DFT results

When Ca4AuZn3 (space group Pmm2) is calculated with r2SCAN, the shear elastic modulus is 16.6 GPa, the modulus of elasticity is 43.5 GPa, the transverse contraction ratio is 0.31, the theoretical density is 4.43 g cm⁻³, the incompressibility K is 38.5 GPa and the universal anisotropy is 0.51.

When orthorhombic ordered Hf$_{0.75}$Ti$_{0.25}$In (space group Pmna, #53) is calculated with r2SCAN, the Ti-site μ$_{spin}$ magnitude (incl. SOC) is 1.20 Bohr magnetons.

When monoclinic BeAlSiO$_{5}$H (space group P2$_{1}$/c, #14) is calculated with r2SCAN, the heat of formation is -2.79 eV atom⁻¹. Experimentally, it has a formation enthalpy of -2533 kJ/mol (euclase, 298 K).

When Nb3Fe10Ga7 (space group Immm) is calculated with r2SCAN, the shear elastic modulus is 68 GPa and the modulus of elasticity is 176 GPa.

We ran r2SCAN on monoclinic GaSr$_{2}$GeN (space group P2$_{1}$/m, #11) and found that its Ge 4p orbital occupancy per atom is 3.6, its occupied Ge 4p band centre relative to the VBM is -1.81 eV, its N 2p orbital occupancy per atom is 4.6 and its occupied N 2p band centre relative to the VBM is -2.53 eV.

When the (103) tetragonal HgCuAgSiSe$_{4}$ surface (space group I$\bar{4}$, #82) (Se termination above Si, from the bulk band edges) is calculated with HSE06, the CBM depth below vacuum is 4.95 eV.

When TiMoC2 (space group R3m) is calculated with HSE03, the lowest optical phonon frequency at Γ (imaginary shown as negative) is 228.5 cm-1.

When scheelite-type PbWO4 (space group I41/a) is calculated with r2SCAN, the lowest optical phonon frequency at Γ (imaginary shown as negative) is 59.11 cm-1.

We ran r2SCAN on the (301) tetragonal PdAg$_{2}$F$_{4}$ surface (space group I4/mmm, #139) (AgF$_{2}$ termination above Pd) and found that its outward shift δz of outer Ag atoms with respect to mid-slab is -0.17 angstrom and its outward shift δz of outer F atoms with respect to mid-slab is -0.49 angstrom.

When the (001) surface of Sr2CuO2Se (space group P4/mmm) is calculated with r2SCAN, the molecular H$_{2}$ adsorption energy (DFT, r2SCAN) is -0.10 eV.

We ran r2SCAN on orthorhombic SnCa$_{2}$O$_{4}$ (space group Pccn, #56) and found that its E above hull is 74 meV atom⁻¹, its cohesive energy is 5.34 eV atom⁻¹, its theoretical density is 4.60 g cm⁻³ and its SOC-corrected formation energy is -2.654 eV atom⁻¹.

When orthorhombic MnCdGeO$_{4}$ (space group Imma, #74) is calculated with r2SCAN+U+rVV10, the total magnetic moment per atom is 0.00 μB per atom.

We ran r2SCAN on hexagonal In$_{3}$MgY$_{5}$ (space group P6$_{3}$/mcm, #193) and found that its volume per atom is 27.6 Å³ per atom.

When orthorhombic Rh$_{6}$Sc$_{5}$Y (space group Cmmm, #65) is calculated with r2SCAN, the Y 4d orbital occupancy per atom is 2.2, the occupied Y 4d band centre relative to E$_{F}$ is -2.92 eV, the Sc 3d orbital occupancy per atom is 1.7, the occupied Sc 3d band centre relative to E$_{F}$ is -2.69 eV, the Rh 4d orbital occupancy per atom is 8.4 and the occupied Rh 4d band centre relative to E$_{F}$ is -2.89 eV.

We ran r2SCAN+rVV10 on a CaTi$_{2}$O$_{4}$(010)/SrBiO$_{3}$(011) junction (remark: this method failed a lab check: work of separation) and found that its work of separation per unit area is 3.28 J/m^2.

We ran r2SCAN on rhombohedral Fe$_{2}$Ce$_{5}$B$_{6}$ (space group R$\bar{3}$m, #166) and found that its ρλ figure of merit along the worst transport axis is 103 ×10⁻¹⁶ Ω m² and its degree of transport spin polarisation is 22 %.

We ran r2SCAN+rVV10 on a NaCl(100)/tetragonal HfO$_{2}$(100) junction, lattice match 2 and found that its work of separation per unit area is 0.656 J/m^2, its shortest interfacial contact distance is 2.22 angstrom and its interface dipole potential step ΔV is -0.144 eV.

When hexagonal Sn$_{3}$PtPd$_{2}$Y$_{3}$ (space group P$\bar{6}$2m, #189) is calculated with r2SCAN, the volume per atom is 21.7 Å³ per atom.

We ran TM on orthorhombic Sn$_{2}$Co$_{2}$Au (space group Pmma, #51) and found that its density of states within about 0.2 eV of the Fermi energy is 0.529 states/eV per atom, its spin polarization ratio near the Fermi energy is -9.24 % and its max. atomic spin moment m$_{s}$ is 0.725 Bohr magnetons.

When monoclinic Pu$_{2}$CeCs$_{3}$Se$_{6}$ (space group C2/m, #12) is calculated with r2SCAN+rVV10, the computed E$_{g}$^dir is 0.33 eV.

When orthorhombic Y$_{4}$PS$_{3}$ (space group Cmmm, #65) is calculated with r2SCAN, the V$_{zz}$ at the P nucleus is -0.39 ×10²¹ V/m² and the EFG asymmetry parameter η at the P site is 0.19.

When holes in double perovskite SnMgLa$_{2}$O$_{6}$ is calculated with r2SCAN + spin-orbit coupling, the thermopower S with 1e+18 carriers/cm³ at 300 K is 566 uV/K, the thermopower S with 1e+19 carriers/cm³ at 300 K is 370 uV/K, the thermopower S with 1e+20 carriers/cm³ at 300 K is 194 uV/K and the thermopower S with 1e+21 carriers/cm³ at 300 K is 108 uV/K.

When Cu6TaNbS8 (space group P-4m2) (at 300 K) is calculated with r2SCAN, the 50% thermal conductivity accumulation frequency is 38 cm-1 and the 90% thermal conductivity accumulation frequency is 68 cm-1.

When tetragonal AlSr$_{3}$O$_{4}$F (space group I4/mcm, #140) is calculated with HSE06, the computed bandgap energy is 5.92 eV.